Task: estimate the r2SCAN+rVV10 result for HgLa12Ni6 (Im-3).
Answer: magnetic moment 0.00 μB/formula unit

Q: What does DFT-r2SCAN give for Ag3Al2Rb (P6/mmm)?
A: The magnetic moment is 0.00 μB/formula unit.

Task: estimate the r2SCAN+D4 result for Ru2VGe (Fm-3m).
Answer: magnetic moment 1.0 μB/formula unit

Q: What does DFT-r2SCAN give for CaCu2Al3 (P6/mmm)?
A: The magnetic moment is 0.00 μB/formula unit.

Q: What does DFT-r2SCAN give for CdHf2O5 (Cmcm)?
A: The magnetic moment is 0.00 μB/formula unit.

Q: What does optB86b-vdW give for CaO4Se (I41/a)?
A: The magnetic moment is 0.00 μB/formula unit.

Q: What does LAK give for joegoldsteinite (Cr2MnS4) (remark: not the ground state)?
A: The magnetic moment is 11.00 μB/formula unit.

Q: What does DFT-PBEsol give for Ti6Ag5Au3 (Amm2) (remark: another spin order may be lower)?
A: The magnetic moment is 0.80 μB/formula unit.